Simulation summary

α-LaB₃O₆, B interstitial | r2SCAN with HSE06 band edges (remark: further charges may be stable) | ZPL for capture of a valence-band hole (initial charge state -2) 5.87 eV | Franck-Condon shift dFC for capture of a hole by a center of charge -2 1.23 eV | ⟨ħω⟩ (h⁺ capture, initial q = -2) 79 meV | HR factor S, lower limit (h⁺ capture, charge state -2) 15.6 | classical activation barrier to radiationless hole capture at a centre of charge -2 4.39 eV | peak emission energy Eem for hole capture at charge -2 (if radiative) 4.64 eV
hexagonal Ru₃Hf₃Ge₂Si (space group P6̄2m) | r²SCAN (remark: metallic, and in good metals electrons carry most of the heat) | B/G ratio 1.89 | longitudinal elastic wave velocity (vl) 5.46 km/s | transverse speed of sound 3.04 km/s | average speed of sound 3.39 km/s | Debye temperature (ΘD) 401 K | minimum lattice thermal conductivity 1.0 W m⁻¹ K⁻¹
tetragonal PdCs₂H₄(100) surface (space group P4₂/mnm), 15.3 Å film | HSE | surface electron affinity χ 0.90 eV
monoclinic FeGe, neutral Ge monovacancy, site 4i at 0.19 0 0.86, Ge-rich | r²SCAN (remark: ends as Fe on Ge's site beside a vacancy of Fe) | energy of formation with atoms fixed at their unrelaxed positions 1.66 eV | change in total magnetization 1 Bohr magnetons
rhombohedral Pb₅Pt₂ (space group R3̄m), on the lattice of Pt2Sn5 | PET-OMAD-S (machine-learned potential) | shear modulus (VRH average) 16.99 GPa | Hill-averaged Young's modulus 48.70 GPa | elastic constant C11 141.2 GPa | elastic constant C12 110.4 GPa | elastic constant C13 111.9 GPa | elastic constant C33 147.8 GPa
tetragonal Ru₂BaSiP (space group I4mm), -2% uniaxial strain along [001] | r2SCAN+SOC | calculated band gap 0.00 eV
CaH2P2O7 (space group C2/c), Na on Ca's site | HSE (remark: further charges may be stable) | (0/1-) acceptor level above the valence band 1.25 eV | (0/1-) acceptor level below the conduction band 6.45 eV
tetragonal CuZr₂Hf (space group P4/mmm), +0.8% biaxial strain in the (001) plane | LDA (remark: without LO-TO splitting) | ω_max(Γ) 184 1/cm
triclinic BaP₈ (space group P1̄) | diffusion Monte Carlo on cohesion (with LDA's fixed nodes) | cohesive energy E_coh from diffusion quantum Monte Carlo 3.55 eV atom⁻¹
BaSr3Si2 (space group Pmc21) | r²SCAN | Ba RMS displacement per axis at 298 K 0.132 Å | Sr RMS displacement per axis at 298 K 0.130 Å | Si RMS displacement per axis at 298 K 0.121 Å
monoclinic SnPtSb (space group P2/m) | r²SCAN | reflectivity for light of wavelength 450 nm 55 % | reflectivity for light of wavelength 550 nm 52 % | reflectivity for light of wavelength 633 nm 49 % | reflectivity for light of wavelength 650 nm 49 %
LaYCu2O2Te2 (space group P4mm), electrons | r2SCAN with spin–orbit coupling | (PF/τ)_max (300 K) 7.3 ×10¹⁰ W/(m K² s) | (PF/τ)_max (600 K) 21 ×10¹⁰ W/(m K² s) | (PF/τ)_max (900 K) 37 ×10¹⁰ W/(m K² s)
monoclinic Pd₂RhBa₈ (space group C2/m) | r2SCAN+rVV10 | crystallographic density Dx 4.51 g/cc
Pb2(CO3)Br2 (space group P4/mbm) | r²SCAN | optical dielectric constant 4.84 | refraction index 2.20 | optical birefringence 0.037 | reflectance R (hν < Eg) 0.141 | electronic polarizability 21.5 Å³ per formula unit | ωLO,max 1564 1/cm
orthorhombic LiB₆O₉F (space group Pna2₁) | HSE | calculated band gap 8.36 eV
tetragonal Zn₃Ir₄Si (space group I4/mmm) | PET-MAD-S 1.6 (machine-learned potential) | lowest zone-center optical phonon frequency (negative if imaginary) 84.50 1/cm